Calculated properties

r2SCAN+rVV10 run on triclinic Rb2CuInI6 (No. 1) finished: crystallographic density Dx = 4.76 g/cm3, energy above the lowest-energy combination of other phases = 41 meV per atom, cohesive energy = 2.65 eV atom⁻¹